Simulation summary

orthorhombic Nb3Mo2Ir (space group Cmmm, #65) by DFT (r2SCAN) → minimum niobium–molybdenum bond distance d_min 2.74 Å, minimum niobium–iridium bond distance d_min 2.78 Å
YSi2 (space group C2/m) by DFT (r2SCAN) → NN Si–Si separation 2.36 Å, minimum yttrium–silicon bond distance d_min 2.94 Å
orthorhombic CoSeI (space group Pmmn, #59) by r2SCAN+rVV10 → minimum cobalt–selenium bond distance d_min 2.38 Å, minimum cobalt–iodine bond distance d_min 2.57 Å
trigonal AgCuZnF6 (space group P-31c, #163) by DFT (r2SCAN) → minimum copper–fluorine bond distance d_min 1.92 Å, minimum zinc–fluorine bond distance d_min 2.03 Å, minimum silver–fluorine bond distance d_min 2.35 Å
hexagonal Zr3Ti2Al3 (space group P6_3/mcm, #193) by DFT (r2SCAN) → NN Ti–Ti separation 2.71 Å, minimum titanium–aluminum bond distance d_min 2.81 Å, minimum zirconium–aluminum bond distance d_min 2.85 Å
tetragonal Sr4TlSb3O (space group I4/mcm, #140) by r2SCAN+rVV10 → minimum strontium–oxygen bond distance d_min 2.39 Å, NN Sb–Sb separation 2.93 Å, minimum thallium–antimony bond distance d_min 3.32 Å, minimum strontium–antimony bond distance d_min 3.38 Å
rhombohedral CsZn2CrBr8 (space group R-3, #148) by r2SCAN+U+rVV10 → minimum zinc–bromine bond distance d_min 2.33 Å, minimum chromium–bromine bond distance d_min 2.52 Å, minimum cesium–bromine bond distance d_min 3.77 Å
monoclinic C13H13FO4 (space group P2_1, #4) by r2SCAN+rVV10 → minimum carbon–hydrogen bond distance d_min 1.08 Å, NN C–C separation 1.39 Å, minimum carbon–fluorine bond distance d_min 1.40 Å, minimum carbon–oxygen bond distance d_min 1.41 Å
orthorhombic K5O2Br (space group Cmcm, #63) by r2SCAN+rVV10 → minimum potassium–oxygen bond distance d_min 2.55 Å, minimum potassium–bromine bond distance d_min 3.23 Å
tetragonal YTaGa (space group P4/nmm, #129) by DFT (r2SCAN) → minimum tantalum–gallium bond distance d_min 2.82 Å, minimum yttrium–gallium bond distance d_min 2.95 Å